Calculated properties

Calculations on BaSr$_{2}$Al$_{9}$ [No. 166] with r2SCAN yield a plasma frequency of 3.83 eV, a rms Fermi velocity of 5.21 ×10⁵ m/s, a resistivity times mean free path of 19.4 ×10⁻¹⁶ Ω m², a lowest plasma frequency of 3.82 eV, a highest plasma frequency of 3.85 eV and a resistivity times mean free path along best axis of 18.8 ×10⁻¹⁶ Ω m².